NaLu4Si8PON16 [P1, No. 1] by r²SCAN -> magnetic moment 0.00 μB per formula unit
Mn2NiPd3Ge3 [Amm2, No. 38] by GGA-PBEsol (remark: another spin order may be lower) -> total magnetic moment 6.81 μB/formula unit
Cs2InCoF6 [Fm-3m, No. 225] by TPSS (remark: another spin order may be lower) -> total magnetic moment 2.14 μB per formula unit
Ag3P11 [Cm, No. 8] by r²SCAN -> M_tot 0.00 μB per formula unit
Nb2MnFe2Si [Cmcm] by r²SCAN -> total magnetic moment 0.00 μB per formula unit
Na2Ni2O3F2 [C2] by PBE+U -> net magnetic moment 0.00 μB per formula unit
KGe3P3 [C2/m, No. 12] by r2SCAN+rVV10 -> net magnetic moment 0.00 μB/formula unit
BiCuHgS3 [Pc, No. 7] by r2SCAN+rVV10 -> M_tot 0.00 μB per formula unit
Na2VS2F [P-3m1] by r²SCAN -> net magnetisation per formula unit 0.00 Bohr magnetons
FeTe5 [C2/m, No. 12] by r²SCAN (remark: doubtful) -> magnetic moment per formula unit 0.02 μB
Fe2RuAl3 [P4/mmm] by PBEsol+SOC (remark: other calculations of this phase find no net moment) -> magnetic moment 1.60 μB/formula unit
Rb2KMnF7 [P4/mbm, No. 127] by PBE+U (remark: another spin order may be lower) -> magnetic moment per formula unit 3.00 μB
Ba2CrO3F [P4/nmm, No. 129] by HSE (remark: other calculations of this phase find no net moment) -> net magnetisation per formula unit 3.00 Bohr magnetons
Ba2VSi2O8 [P4bm] by r²SCAN (remark: other calculations of this phase find no net moment) -> magnetic moment 1.00 μB/formula unit
B2 strontium monoxide by r²SCAN -> magnetic moment per formula unit 0.00 μB
Mg2FeCl6 [Fm-3m, No. 225] by GGA-PBEsol -> net magnetic moment 0.32 μB/formula unit